DFT results

1. monoclinic Pb₃HgTe₄ (#6): GGA-PBEsol unit cell volume 310.2 Å³, number of atoms in the cell 8, volume per atom 38.78 Å³
2. Li3Mg2Cu3Ge3 (Imm2): r2SCAN+rVV10 unit cell volume 318.3 Å³, number of atoms in the cell 22
3. CoCuIn3 (P3m1): GGA-PBE unit cell volume (5 atoms) 93.99 Å³
4. tetragonal TiNiSi₂ (#123): MACE-MPA-0 (machine-learned potential) unit-cell volume 50.14 Å³, number of atoms in the cell 4